Computed values

We ran r2SCAN+rVV10 on C32H22Cd2N6O14 (P-1) and found that its minimum C–H interatomic distance is 1.08 angstrom, its minimum O–N interatomic distance is 1.23 angstrom, its minimum C–O interatomic distance is 1.25 angstrom, its minimum C–N interatomic distance is 1.33 angstrom, its shortest C–C distance is 1.38 angstrom and its minimum Cd–O interatomic distance is 2.28 angstrom.
When DyPtGe2 (Immm) is calculated with DFT-r2SCAN, the shortest Ge–Ge distance is 2.38 angstrom, the minimum Pt–Ge interatomic distance is 2.48 angstrom and the minimum Dy–Ge interatomic distance is 2.99 angstrom.
We ran r2SCAN+U on triclinic MgMn5O9F (P1, triclinic) and found that its minimum Mn–O interatomic distance is 1.87 angstrom, its minimum Mn–F interatomic distance is 1.92 angstrom and its minimum Mg–O interatomic distance is 2.06 angstrom.
When triclinic vanadium disulfate (P1, triclinic) is calculated with r2SCAN+U, the minimum S–O interatomic distance is 1.41 angstrom and the minimum V–O interatomic distance is 1.82 angstrom.
When monoclinic PtTeSe4 (C2/m, monoclinic) is calculated with r2SCAN+rVV10, the minimum Pt–Se interatomic distance is 2.53 angstrom and the minimum Te–Se interatomic distance is 2.79 angstrom.
We ran r2SCAN+rVV10 on triclinic C11H13ClN2O (P-1, triclinic) and found that its minimum H–O interatomic distance is 1.01 angstrom, its minimum H–N interatomic distance is 1.04 angstrom, its minimum C–H interatomic distance is 1.08 angstrom, its minimum C–O interatomic distance is 1.31 angstrom, its minimum C–N interatomic distance is 1.34 angstrom and its shortest C–C distance is 1.39 angstrom.
We ran r2SCAN+rVV10 on orthorhombic SrAuScTe3 (Cmcm, orthorhombic) and found that its minimum Au–Te interatomic distance is 2.71 angstrom, its minimum Sc–Te interatomic distance is 2.97 angstrom and its minimum Sr–Te interatomic distance is 3.38 angstrom.
We ran DFT-r2SCAN on MgAuO2 (Cmmm) and found that its minimum Au–O interatomic distance is 2.01 angstrom and its minimum Mg–O interatomic distance is 2.05 angstrom.
We ran DFT-r2SCAN on rhombohedral Zr6CON2 (R3, rhombohedral) and found that its minimum Zr–C interatomic distance is 2.27 angstrom, its minimum Zr–N interatomic distance is 2.27 angstrom and its minimum Zr–O interatomic distance is 2.31 angstrom.
We ran DFT-r2SCAN on MnFe2Ni (I4/mmm) and found that its shortest Fe–Fe distance is 2.49 angstrom and its minimum Mn–Ni interatomic distance is 2.49 angstrom.
We ran DFT-r2SCAN on tetragonal SrAg6Ge2 (P4/mmm, tetragonal) and found that its shortest Ge–Ge distance is 2.49 angstrom, its minimum Ag–Ge interatomic distance is 2.64 angstrom, its shortest Ag–Ag distance is 2.86 angstrom and its minimum Sr–Ge interatomic distance is 3.40 angstrom.
When Ni3(AsO4)2 (P-1) is calculated with r2SCAN+U, the minimum As–O interatomic distance is 1.68 angstrom and the minimum Ni–O interatomic distance is 1.93 angstrom.
When orthorhombic Mg8IrIn2 (Immm, orthorhombic) is calculated with DFT-r2SCAN, the minimum Mg–Ir interatomic distance is 2.62 angstrom, the minimum Mg–In interatomic distance is 2.96 angstrom and the shortest Mg–Mg distance is 2.96 angstrom.
When RbSmTe2 (R-3m) is calculated with r2SCAN+rVV10, the minimum Sm–Te interatomic distance is 3.15 angstrom and the minimum Rb–Te interatomic distance is 3.62 angstrom.
We ran DFT-r2SCAN on orthorhombic Ag3SiS4 (Pmn2_1, orthorhombic) and found that its minimum Si–S interatomic distance is 2.12 angstrom and its minimum Ag–S interatomic distance is 2.49 angstrom.
We ran r2SCAN+U on monoclinic La2FeCrO6 (P2_1/c, monoclinic) and found that its minimum Cr–O interatomic distance is 1.98 angstrom, its minimum Fe–O interatomic distance is 2.02 angstrom and its minimum La–O interatomic distance is 2.41 angstrom.